Calculated properties

We ran SevenNet-0 (machine-learned potential) on RbKTl2S2 (Pm) (remark: doubtful: it relaxed to a cell whose proportions differ from the given one's by over 8%) and found that its unit cell volume (6 atoms) is 216.2 Å³. When Ir$_{4}$Rh$_{4}$Zn$_{4}$Al$_{3}$In (P$\bar{4}$2m) is calculated with PET-OMAD-S (machine-learned potential), the unit cell volume (16 atoms) is 218.4 Å³. When Ga$_{2}$SiTe (P$\bar{4}$m2) is calculated with r2SCAN+rVV10, the unit cell volume (4 atoms) is 101.8 Å³ and the volume per atom is 25.44 Å³. When BaSc$_{2}$TeSe$_{3}$ (Cmcm) is calculated with DFT (r2SCAN), the volume of the unit cell is 771.1 Å³ and the number of atoms in the cell is 28. When CaCu$_{9}$Ag$_{2}$ (R$\bar{3}$m) is calculated with DFT (r2SCAN), the cell volume V (hexagonal axes, 36 atoms) is 504.4 Å³ and the volume per atom is 14.01 Å³. When Mg$_{2}$Ni$_{2}$Ir$_{11}$Cu$_{3}$Zn$_{2}$ (Pmm2) is calculated with DFT (r2SCAN), the cell volume V is 271.6 Å³ and the number of formula units Z is 1. We ran DFT (LDA) on NiTi austenite and found that its volume of the unit cell (Z = 1) is 25.34 Å³. When Mg$_{2}$Cd$_{2}$Se$_{3}$Te (Pm) is calculated with optB88-vdW, the volume of the unit cell is 236.2 Å³ and the number of atoms in the cell is 8. When CoRu$_{2}$Sb (Fm$\bar{3}$m) is calculated with DFT (PBEsol), the unit cell volume is 227.3 Å³, the number of atoms in the cell is 16 and the volume per atom is 14.20 Å³. We ran MACE-MPA-0 (machine-learned potential) on Ti$_{4}$CuAl$_{3}$ (P4/mmm) and found that its cell volume V (Z = 1) is 125.7 Å³. When CuZn (R-3m) is calculated with PBE+D3, the unit cell volume (hexagonal axes, 6 atoms) is 74.63 Å³ and the volume per atom is 12.44 Å³. When La$_{2}$NI$_{2}$Br (C2/m) is calculated with r2SCAN+rVV10, the unit-cell volume is 752.4 Å³ and the number of atoms in the cell is 24. We ran DFT (PBEsol) on Ca2HfTi3Ir4 (C222) and found that its unit-cell volume is 392.8 Å³ and its number of formula units Z is 2. We ran DFT (r2SCAN) on HfZr$_{2}$N (C222$_{1}$) and found that its cell volume V is 288.2 Å³ and its number of atoms in the cell is 16. When Co5Al6 (Immm) is calculated with DFT (r2SCAN), the cell volume V (Z = 2) is 268.2 Å³. When GaIn$_{4}$AsN$_{4}$ (Cm) is calculated with DFT (r2SCAN), the unit cell volume is 332.8 Å³ and the number of atoms in the cell is 20. When Sm$_{5}$Ir$_{3}$ (P4/ncc) is calculated with DFT (r2SCAN), the unit cell volume (Z = 4) is 793.3 Å³. We ran PET-MAD-S 1.6 (machine-learned potential) on Ga$_{5}$N$_{2}$Sb$_{3}$ (Cm) and found that its cell volume V is 408.1 Å³, its number of formula units Z is 2 and its volume per atom is 20.40 Å³. When Sr2Pd2Ga (Immm) is calculated with DFT (r2SCAN), the cell volume is 242.8 Å³ and the number of atoms in the cell is 10. We ran DFT (r2SCAN) on Hf$_{2}$N$_{2}$IBr (P2$_{1}$/m) and found that its cell volume V is 285.0 Å³ and its number of formula units Z is 2. When rock-salt barium monoselenide is calculated with DFT (PBEsol), the conventional cell volume (Z = 4) is 282.1 Å³. We ran r2SCAN+D4 on TeICl (P2$_{1}$/m) and found that its unit-cell volume (Z = 2) is 199.3 Å³. We ran hybrid DFT (HSE06) on Sc2O2S (P63/mmc) and found that its unit cell volume (Z = 2) is 134.5 Å³. When Ga$_{2}$Al$_{3}$O$_{8}$ (C2/m) is calculated with DFT (PBEsol), the unit cell volume (26 atoms) is 254.1 Å³. We ran DFT (r2SCAN) on Ba$_{2}$Ge (P$\bar{6}$2m) and found that its conventional cell volume is 348.0 Å³, its number of formula units Z is 3 and its volume per atom is 38.67 Å³. When Ti$_{2}$GeSi$_{3}$ (C222) is calculated with DFT (r2SCAN), the volume of the conventional unit cell is 346.8 Å³ and the number of formula units Z is 4. When TaNb$_{3}$N$_{4}$O$_{4}$ (Cm) is calculated with DFT (PBEsol), the unit-cell volume is 321.0 Å³ and the number of formula units Z is 2. When YbCr(BO3)2 (R-3) is calculated with r2SCAN+U, the unit cell volume (hexagonal axes) is 299.4 Å³ and the number of atoms in the cell is 30. We ran DFT (r2SCAN) on monoclinic rubidium tantalate and found that its cell volume (40 atoms) is 666.4 Å³ and its volume per atom is 16.66 Å³. We ran PET-MAD-S 1.6 (machine-learned potential) on HfZr$_{3}$Si$_{2}$C$_{6}$ (P3m1) and found that its cell volume V (12 atoms) is 172.4 Å³. When CoNi2Si6 (P-3m1) is calculated with DFT (PBE), the conventional cell volume is 117.9 Å³, the number of atoms in the cell is 9 and the volume per atom is 13.10 Å³. When Mg$_{6}$Se$_{5}$S (C2/m) is calculated with r2SCAN+rVV10, the conventional cell volume (24 atoms) is 475.7 Å³ and the volume per atom is 19.82 Å³.